Within r²SCAN+rVV10, ZrNbMoS5 (P3, no. 143) is found to have a cell volume (Z = 6) of 924.5 Å³ and a volume per atom of 19.26 Å³.
Within r²SCAN, Ba2CoF6 (I4/mmm, no. 139) is found to have a cell volume (18 atoms) of 270.9 Å³.
Within PBEsol, Zr2WSi2 (P4/mbm, no. 127) is found to have a cell volume of 166.8 Å³ and a number of formula units Z of 2.
PbSi53 (F-43m, no. 216) was studied in r²SCANh, where its cell volume (216 atoms) equals 4400 Å³.
Within PBEsol, Ti6Ga2As (P-62m, no. 189) is found to have a cell volume of 143.4 Å³ and a number of formula units Z of 1.
Within LDA, cubic Laves phase PuPt2 is found to have a cell volume (24 atoms) of 429.0 Å³ and a volume per atom of 17.87 Å³.
Within EAM (force field), Co2PdNi (P-6m2) is found to have a cell volume (4 atoms) of 48.73 Å³.
Sc2(SeO3)3 (P63/m, no. 176) was studied in r²SCAN, where its cell volume (28 atoms) equals 445.2 Å³ and its volume per atom equals 15.90 Å³.
TaTi (P4/nmm) was studied in BEEF-vdW, where its cell volume equals 71.12 Å³ and its number of formula units Z equals 2.
Within PBE+U, Sr2Cr2Ti4O13 (C2/m, no. 12) is found to have a cell volume (42 atoms) of 529.2 Å³.
LuS3 (Cmcm) was studied in r²SCAN+rVV10, where its cell volume (16 atoms) equals 299.4 Å³.
Within r²SCAN+rVV10, LiSbSe2 (C2/c, no. 15) is found to have a cell volume (16 atoms) of 376.6 Å³.